{"compound": "cubic Ni₂TiO₄ (nickel titanium oxide)", "space_group": "Fd3̄m, no. 227", "system": "(111) face, top layer half a layer of Ni, then 4 O, from the bulk band edges", "method": "r²SCAN+U", "surface IP [eV]": 4.47}
{"compound": "monoclinic BaGa₄Se₇ (barium gallium selenide)", "space_group": "Pc, no. 7", "system": "(010) face, top layer half a layer of Se, then BaGaSe, from the bulk band edges", "method": "HSE06", "surface IP [eV]": 6.45}
{"compound": "C4H8Li2O8", "space_group": "P-1", "system": "(010) surface, ending in half a plane of H over half a plane of Li, O, half a plane of H and O, from the bulk band edges", "method": "HSE06", "surface IP [eV]": 6.57}
{"compound": "monoclinic Ni₂Ge₃O₈(001) surface", "space_group": "C2/m, no. 12", "method": "r²SCAN+U", "surface IP [eV]": 6.83}
{"compound": "monoclinic BaTe₂F₁₀(201̄) surface", "space_group": "C2/c, no. 15", "system": "top layer 2 F, then F, from the bulk band edges", "method": "HSE06", "surface IP [eV]": 8.97}
{"compound": "orthorhombic BaSrTa₂O₇ (barium strontium tantalum oxide)", "space_group": "Immm, no. 71", "system": "(001) face, top layer Ba, then 2 O, from the bulk band edges", "method": "HSE06", "surface IP [eV]": 5.19}
{"compound": "As₂O₃", "system": "silicon dopant on an arsenic site (Si_As) (site 2 of 2) in a sheet, 1 out of 8", "method": "LDA", "remark": "doubtful", "IP [eV]": 4.80}
{"compound": "triclinic MnGa₃O₆ (manganese gallium oxide)", "space_group": "P1̄, no. 2", "system": "(001) face", "method": "r2SCAN", "surface IP [eV]": 5.91}
{"compound": "monoclinic MgCu₂SiSeS₃(001) surface", "space_group": "Cm, no. 8", "system": "top layer half a layer of Cu, then 2 S, from the bulk band edges", "method": "HSE06", "surface IP [eV]": 5.55}
{"compound": "tetragonal ordered Sr₀.₈Ca₀.₂O(001) surface", "space_group": "I4/m, no. 87", "system": "top layer Sr₄CaO₅, then Sr₄CaO₅, from the bulk band edges", "method": "r2SCAN", "surface IP [eV]": 4.02}
{"compound": "cubic Ga₄GeS₄(111) surface", "space_group": "Pa3̄, no. 205", "method": "r2SCAN", "surface IP [eV]": 6.03}
{"compound": "CdSn₅O₆ (cadmium tin oxide)", "system": "two-dimensional crystal, ε_biax = -1.6% in plane", "method": "r²SCAN+rVV10", "remark": "doubtful", "IP [eV]": 5.03}
{"compound": "rhombohedral K₄ZnAs₂ (potassium zinc arsenide)", "space_group": "R3̄m, no. 166", "system": "(0001) face", "method": "r²SCAN+rVV10", "surface IP [eV]": 2.59}
{"compound": "orthorhombic BiMnO₃ (bismuth manganese oxide)", "space_group": "Pnma, no. 62", "system": "(100) face, film thickness 8.4 Å", "method": "PBEsol", "surface IP [eV]": 4.77}
{"compound": "tetragonal CaCoN (calcium cobalt nitride)", "space_group": "P4₂/mmc, no. 131", "system": "(101) face, top layer half a layer of Co, then Ca, from the bulk band edges", "method": "r2SCAN", "surface IP [eV]": 2.61}
{"compound": "Ga8SbAs7", "space_group": "F-43m", "system": "(110) surface, ending in Ga4As4 over Ga4SbAs3, from the bulk band edges", "method": "HSE06", "surface IP [eV]": 5.13}
{"compound": "orthorhombic RbAuCdS₂ (rubidium gold cadmium sulfide)", "space_group": "Pcca, no. 54", "system": "(001) face, film thickness 7.0 Å", "method": "PBEsol", "surface IP [eV]": 4.74}
{"compound": "rhombohedral Pb₂Cd₂SnSe₅ (lead cadmium tin selenide)", "space_group": "R3̄m, no. 166", "system": "(100) face, film thickness 10.7 Å", "method": "mBEEF", "surface IP [eV]": 4.65}
{"compound": "monoclinic As₂Se₃(010) surface", "system": "top layer Se, then Se and As, from the bulk band edges", "method": "HSE06", "surface IP [eV]": 5.71}
{"compound": "tetragonal MgMnTe₂ (magnesium manganese telluride)", "space_group": "P4̄m2, no. 115", "system": "(112) face", "method": "r²SCAN+rVV10", "surface IP [eV]": 5.85}
{"compound": "ilmenite-type SnMgO₃(0001) surface", "space_group": "R3̄, no. 148", "system": "top layer Mg, then 3 O, from the bulk band edges", "method": "r2SCAN", "surface IP [eV]": 6.22}
{"compound": "Cs3Au2Br11", "space_group": "P21/c", "system": "(001) surface, ending in Br over Br and AuBr, from the bulk band edges", "method": "r²SCAN+rVV10", "surface IP [eV]": 6.67}
{"compound": "orthorhombic SrV₂O₆ (strontium vanadium oxide)", "space_group": "Pnma, no. 62", "system": "(001) face", "method": "r2SCAN", "surface IP [eV]": 7.15}
{"compound": "monoclinic ordered MgSnAs₀.₅P₁.₅(111̄) surface", "space_group": "C2, no. 5", "system": "top layer MgSnAsP, then MgSnP₂, from the bulk band edges", "method": "HSE06", "surface IP [eV]": 5.66}
{"compound": "orthorhombic Al₂BAs₃(010) surface", "space_group": "Imm2, no. 44", "system": "film thickness 22.8 Å", "method": "LAK", "surface IP [eV]": 4.90}
{"compound": "orthorhombic Gd₂CuO₄ (gadolinium copper oxide)", "space_group": "Cmce, no. 64", "system": "(111) face, top layer half a layer of O, then 2 Gd, from the bulk band edges", "method": "HSE06", "surface IP [eV]": 5.83}
{"compound": "rhombohedral ScCrN₂ (scandium chromium nitride)", "space_group": "R3̄m, no. 166", "system": "(101̄4) face, top layer ScCrN₂, then ScCrN₂, from the bulk band edges", "method": "HSE06", "surface IP [eV]": 4.50}
{"compound": "orthorhombic AuV₂S₄ (gold vanadium sulfide)", "space_group": "Imm2, no. 44", "system": "(010) face, top layer half a layer of Au, then 2 S, from the bulk band edges", "method": "r2SCAN", "surface IP [eV]": 4.98}
{"compound": "monoclinic PaCl₅ (protactinium chloride)", "space_group": "C2/c, no. 15", "system": "(110) face", "method": "r²SCAN+rVV10", "surface IP [eV]": 8.35}
{"compound": "Wadsley–Roth VNb₉O₂₅(100) surface", "system": "top layer half a layer of O, then NbO₂, from the bulk band edges", "method": "r2SCAN", "surface IP [eV]": 7.57}
{"compound": "rhombohedral NaHgF₃ (sodium mercury fluoride)", "space_group": "R3c, no. 161", "system": "(112̄0) face, film thickness 11.7 Å", "method": "r2SCAN", "surface IP [eV]": 7.54}
{"compound": "SrBi2O4", "space_group": "C2/m", "system": "(201) surface, ending in Bi over O, from the bulk band edges", "method": "r²SCAN+rVV10", "surface IP [eV]": 4.74}